First-principles data

* trigonal gallium aluminum oxide Ga2Al4O9 (space group P-3c1), temperature: 300: PET-OMAD, anharmonic (SCPH), at 300 K, on a structure that the potential relaxed and DFT didn't equilibrium volume at 300 K (SCPH, MLIP) 9.05 A^3/atom, MLP-based SCPH phonon entropy Sph at 300 K 192 J/(mol K)
* orthorhombic Cu48AlSn15 intermetallic (space group Fmm2), temperature: 300: PET-OMAD, anharmonic (SCPH), at 300 K, on a structure that the potential relaxed and DFT didn't equilibrium volume at 300 K (SCPH, MLIP) 13.97 A^3/atom, MLP-based SCPH phonon entropy Sph at 300 K 2406 J/(mol K)
* monoclinic Cd2SbAs2Cl (space group C2/c), temperature: 300: PET-OMAD, anharmonic (SCPH), at 300 K, on a structure that the potential relaxed and DFT didn't equilibrium volume at 300 K (SCPH, MLIP) 27.57 A^3/atom, MLP-based SCPH phonon entropy Sph at 300 K 256.2 J/(mol K)
* CuAu2AsO4 (space group P1), temperature: 300: PET-OMAD, anharmonic (SCPH), at 300 K, on a structure that the potential relaxed and DFT didn't equilibrium volume at 300 K (SCPH, MLIP) 14.67 A^3/atom, MLP-based SCPH phonon entropy Sph at 300 K 240.0 J/(mol K)